Simulation summary

cesium cadmium silicide Cs2CdSi [Cmcm]
functional: PBEsol
conventional cell volume (Z = 4): 619.4 Å³

TaHf2S4Se2 [Cm]
functional: rVV10
volume of the unit cell (Z = 2): 408.2 Å³